Simulation summary

AgHf$_{8}$C$_{4}$S$_{8}$ (space group P$\bar{3}$m1) by DFT (r2SCAN) -> volume of the conventional unit cell 388.3 Å³, number of atoms in the cell 21